| Crystal | Symmetry | Case | Theory | Median free path (heat carriers) [nm] | Median speed (heat carriers) [km/s] | Median lifetime (heat carriers) [ps] |
|---|---|---|---|---|---|---|
| monoclinic InRhF6 | C2/m | at 300 K | r²SCAN+rVV10 | 5.0 | 3.0 | 1.5 |
| triclinic Sr2Co(SeO3)3 | P-1 | at 300 K | r²SCAN+U | 19 | 2.2 | 7.5 |
| trigonal Sr3Mn2FeO9 | P-3m1 | at 300 K | r²SCAN+U | 16 | 3.5 | 5.2 |
| Ni3PtO2(BO3)2 | C2/m | at 300 K | r²SCAN+U | 84 | 3.3 | 23 |
| MnP-type zirconium monotelluride | Pnma | at 300 K | r2SCAN | 29 | 2.3 | 11 |
| YZn3N3 | P63/mmc | at 300 K | r2SCAN | 13 | 3.0 | 4.9 |
| AgCuGa2O4 | P-6m2 | at 300 K | r2SCAN | 67 | 3.6 | 21 |
| triclinic Gd4Zr3O12 | P1 | at 300 K | r2SCAN | 28 | 3.1 | 7.8 |
| NbPt2 | Immm | at 300 K | r2SCAN | 15 | 2.1 | 9.7 |
| monoclinic Ca2P2Se6 | P2_1/c | at 300 K | r2SCAN | 19 | 2.0 | 8.8 |
| monoclinic La4Al2O9 | P2_1/c | at 300 K | r2SCAN | 33 | 2.8 | 11 |
| monoclinic ScMo2O7F | P2/c | at 600 K | r2SCAN | 4.5 | 2.9 | 1.8 |
| O1-cobalt dioxide | P-3m1 | at 300 K | r²SCAN+U+rVV10 | 100 | 5.1 | 18 |
| monoclinic Y4Ga2O9 | P2_1/c | at 300 K | r2SCAN | 44 | 3.3 | 13 |
| monoclinic Ag2CuFeO4 | P2/m | at 300 K | r²SCAN+U | 54 | 3.6 | 21 |
| monoclinic Ag2GaS3 | Cc | at 300 K | r2SCAN | 45 | 1.7 | 21 |